Calculated properties

When Si_Ge substitutional impurity at the NiGe(101)∥Ge(111) interface (1.79×10¹⁴ cm⁻²) is calculated with HSE06 (remark: a coarse k-mesh; an idealized interface; the same calculation in r2SCAN failed its lab check), the ΔΦ<sub>Bn</sub> (doped − undoped) is 0.01 eV.